Calculated properties

- TaNb2 [I4/mmm]: PBE unit cell volume (Z = 2) 108.8 Å³, volume per atom 18.14 Å³
- hexagonal-diamond germanium [P63/mmc]: PBE unit cell volume 95.40 Å³, number of atoms in the cell 4, volume per atom 23.85 Å³
- SrPbHf2O6 [Imm2]: MACE-MPA-0 (machine-learned potential) unit cell volume 282.1 Å³, number of atoms in the cell 20, volume per atom 14.10 Å³
- Ba4Sn3GeO12 [P1]: HSE06 unit cell volume 368.5 Å³, number of formula units Z 1
- Zn11InTe8Se4 [P1]: r²SCAN+rVV10 unit cell volume 1284 Å³, number of atoms in the cell 48
- AuGaS2 [Fdd2]: r2SCAN unit cell volume 705.6 Å³, number of atoms in the cell 32, volume per atom 22.05 Å³
- cubic ZrO2 [Fm-3m]: PET-OMat-S (machine-learned potential) unit cell volume (12 atoms) 134.0 Å³, volume per atom 11.17 Å³
- lutetium oxyfluoride [R-3m]: PBEsol unit cell volume (hexagonal axes) 220.9 Å³, number of formula units Z 6
- LiZnTiVN4 [Pc]: r2SCAN unit cell volume 184.0 Å³, number of formula units Z 2, volume per atom 11.50 Å³
- Sr3LaRuZnO8 [Amm2]: r2SCAN unit cell volume 389.0 Å³, number of formula units Z 2
- Zr2N2S [I4/mmm]: AM05 unit cell volume (Z = 2) 202.7 Å³, volume per atom 20.27 Å³
- Sr2AuN [R-3m]: r2SCAN unit cell volume (hexagonal axes) 291.9 Å³, number of atoms in the cell 12
- Y3Ru4Zn7 [Immm]: r2SCAN unit cell volume 489.4 Å³, number of formula units Z 2
- rubidium cobalt fluoride [Pm-3m]: vdW-DF-cx unit cell volume (Z = 1) 69.35 Å³, volume per atom 13.87 Å³
- Ac2SnTe4Se3 [P21/m]: r²SCAN+rVV10 unit cell volume 1231 Å³, number of atoms in the cell 40
- Y3PtZn2 [P-3m1]: PBEsol unit cell volume 127.5 Å³, number of atoms in the cell 6
- MnCdZnO3 [P-3m1]: r2SCAN (remark: not the ground state) unit cell volume 134.2 Å³, number of formula units Z 2, volume per atom 11.18 Å³
- ordered Zr0.75Ti0.25N [P-3m1]: r2SCAN unit cell volume (8 atoms) 91.28 Å³, volume per atom 11.41 Å³
- B2 BePd [Pm-3m]: PBE unit cell volume 22.64 Å³, number of atoms in the cell 2, volume per atom 11.32 Å³
- YCu3P [P4mm]: r2SCAN unit cell volume 76.10 Å³, number of atoms in the cell 5
- BaPbO3 [Imma]: vdW-DF2 unit cell volume (20 atoms) 359.7 Å³
- fcc rhodium monohydride: r2SCAN unit cell volume 64.96 Å³, number of atoms in the cell 8
- NaLiSi2C4 [P3m1]: r²SCAN+rVV10 unit cell volume 131.2 Å³, number of formula units Z 1
- NaCuZnTe2 [P3m1]: HSE06 unit cell volume (5 atoms) 130.7 Å³